Within rVV10, NaCl-type USb (remark: another spin order may be lower) is found to have a total magnetic moment of 2.77 μB per formula unit.

Within r2SCAN+rVV10, Cd₆Cs₆Te₁₁ [Pmc2₁, no. 26] is found to have a magnetic moment of 0.00 μB/formula unit.

Within DFT-r2SCAN, Al₃O₇P [R3m, no. 160] is found to have a total magnetic moment of 0.00 μB per formula unit.

Within BEEF-vdW, Ga₂CuGd [Cmcm, no. 63] is found to have a net magnetic moment of 7.17 μB/formula unit.

Within DFT-HSE06, wurtzite-derived orthorhombic SnZnN₂ [Pna2₁, no. 33] is found to have a net moment per formula unit of 0.00 μB.

Ga₅Sc₃O₁₂ [P1̄, no. 2] was studied in DFT-r2SCAN, where its total spin moment equals 0.00 μB per formula unit.

MgAl4B [P6/mmm] was studied in DFT-r2SCAN, where its net magnetisation equals 0.00 μB per formula unit.

NbI₂Cl₅ [I4mm, no. 107] was studied in r2SCAN+rVV10, where its net moment m per formula unit equals 0.18 μ_B.

NiTeO₃ [Pnma, no. 62] was studied in r2SCANh, where its net moment m per formula unit equals 0.00 μ_B.

Within DFT-r2SCAN, Mn2CoSi [Pmmm] is found to have a magnetic moment of 2.15 μB/formula unit.

Within DFT-r2SCAN, NaKSiO₃ [C2/m, no. 12] is found to have a magnetic moment per formula unit of 0.00 μB.

Within r2SCAN+rVV10, K4Pa3PuTe8 [R-3m] is found to have a net magnetic moment of 11.00 μB per formula unit.

Within DFT-r2SCAN, Cr₄InAuSe₈ [F4̄3m, no. 216] (remark: another spin order may be lower) is found to have a total spin moment of 11.99 μB per formula unit.

Within DFT (LDA), Sn₄PbBa₃O₁₂ [P4mm, no. 99] is found to have a total magnetic moment of 0.00 μB per formula unit.

Within r2SCAN+D4, Nb₈TaC₃P₅SBr [R3m, no. 160] is found to have a net moment of 0.00 μB/formula unit.

Within PBEsol+SOC, Ni₄Co [R3̄m, no. 166] is found to have a total magnetic moment of 4.14 μB per formula unit.

Within r2SCAN+U+rVV10, Tl2CrCl4 [I4/mmm] is found to have a total magnetic moment of 4.00 μB per formula unit.

PbPd₆Na [Fm3̄m, no. 225] was studied in DFT-PBE, where its net moment per formula unit equals 0.00 μB.

CeSr₂O₄ [Pbam, no. 55] was studied in DFT-r2SCAN, where its total magnetic moment per formula unit equals 0.00 μB.

Within DFT-r2SCAN, BaGeF₆ [P4₂/mcm, no. 132] is found to have a net moment per formula unit of 0.00 μB.

TiNbAl2 [P4/mmm] was studied in DFT-r2SCAN, where its net magnetic moment equals 0.00 μB/formula unit.

Within r2SCANh, wurtzite GaP [P63mc] is found to have a magnetic moment of 0.00 μB per formula unit.

Sb₃O₃S [R3̄, no. 148] was studied in DFT-r2SCAN, where its net moment m per formula unit equals 0.00 μ_B.

Within r2SCAN+U, PtCo₇As₁₆O₄₈ [C2/m, no. 12] (remark: the magnetic order is undecided) is found to have a magnetic moment of 3.00 μB/formula unit.

Within r2SCAN+rVV10, RuOCl₂F [C2/m, no. 12] is found to have a magnetic moment of 0.00 μB/formula unit.

Within HSEsol, CdMg₃Te₄ [P4̄m2, no. 115] is found to have a total spin moment of 0.00 μB per formula unit.

Cu₄Na₃O₈ [C2/m, no. 12] was studied in DFT-r2SCAN (remark: the magnetic order is undecided), where its magnetic moment equals 1.00 μB/formula unit.

Within PBEsol+SOC, Fe₂RuCa₃O₉ [P4/mmm, no. 123] (remark: another spin order may be lower) is found to have a net moment of 7.28 μB/formula unit.

RbGeBrCl₂ [Pna2₁, no. 33] was studied in DFT-r2SCAN, where its net moment per formula unit equals 0.00 μB.

RbBSe₃ [P2₁/c, no. 14] was studied in DFT-r2SCAN, where its net magnetic moment equals 0.00 μB per formula unit.

Within DFT-PBEsol, MnCo [Pm-3m] is found to have a net moment m per formula unit of 3.99 μ_B.

Within DFT-r2SCAN, Sc2Ti4O9 [P-3c1] (remark: the magnetic order is undecided) is found to have a net magnetic moment of 2.13 μB per formula unit.